Simulation summary

According to HSEsol, Sn₆CuAg₅ in R3̄, #148 (remark: doubtful: the cell and its end members may not have kept one structure) has an enthalpy of mixing ΔH_mix from the P63/mmc end members SnCu and SnAg of 6.750 meV/atom.